Crystal	Space group	System	Theory	Mean width of the phonons, as a share of their frequency, at 600 K by the Boltzmann equation in r2SCAN+U [%]	Share of the lattice thermal conductivity that is tunnelling between modes at 600 K by the Boltzmann equation in r2SCAN+U [%]
AlCrO3	R3c, #161	temperature: 600	Boltzmann equation in r²SCAN+U	1.52	4.47